Calculated properties

* Ga2Se3 (space group C222): hybrid DFT (HSE06) cell volume V 498.8 Å³, number of atoms in the cell 20
* intermetallic PdPb2 (space group I4/mcm): DFT (r2SCAN) cell volume V 284.6 Å³, number of atoms in the cell 12
* lutetium nickel phosphide (LuNi4P2) (space group P4_2/mnm): DFT-PBE cell volume V (Z = 2) 176.7 Å³, volume per atom 12.62 Å³
* nickel platinum selenide (Ni2PtSe6) (space group C2/m): r2SCAN+rVV10 cell volume V 341.3 Å³, number of atoms in the cell 18
* lead germanide (PbGe3) (space group Cmcm): DFT-PBEsol cell volume V (16 atoms) 432.8 Å³
* intermetallic Rh3Ir2Pt3 (space group Immm): DFT (r2SCAN) cell volume V (16 atoms) 230.7 Å³
* intermetallic Pt3Al (space group Fm-3m): DFT (r2SCAN) cell volume V 241.6 Å³, number of formula units Z 4
* intermetallic CdPt2Al (space group P4/mmm): DFT-PBEsol cell volume V 61.85 Å³, number of formula units Z 1, volume per atom 15.46 Å³